rhombohedral Mg9Ca2Sr (space group R-3m, No. 166) | r2SCAN | DOS(EF) 0.61 per eV per atom
cubic FeGe2 (space group Fm-3m, No. 225) | r2SCAN | DOS(EF) 0.53 per eV per atom
tetragonal ZrYAs (space group P4/nmm, No. 129) | r2SCAN | DOS(EF) 0.53 per eV per atom
tetragonal Al4Pd5Ta (space group P4/mmm, No. 123) | r2SCAN | DOS(EF) 0.41 per eV per atom
hexagonal RuUSb (space group P-62m, No. 189) | r2SCAN | DOS(EF) 0.65 per eV per atom
rhombohedral Sc2N (space group R-3m, No. 166) | r2SCAN | DOS(EF) 0.47 per eV per atom
rhombohedral Al7Au3Ho (space group R-3c, No. 167) | r2SCAN | DOS(EF) 0.18 per eV per atom
LaCo (space group R-3m) | r2SCAN+rVV10 | DOS(EF) 0.73 per eV per atom
orthorhombic Au2CaP4 (space group Fddd, No. 70) | r2SCAN | DOS(EF) 0.026 per eV per atom
hexagonal Ga3Sc10Sb3 (space group P-62m, No. 189) | r2SCAN | DOS(EF) 0.56 per eV per atom
tetragonal AuPd2Sr5 (space group I4/mcm, No. 140) | r2SCAN | DOS(EF) 0.68 per eV per atom
orthorhombic Fe3Te2 (space group Ibam, No. 72) | r2SCAN+rVV10 | DOS(EF) 0.45 per eV per atom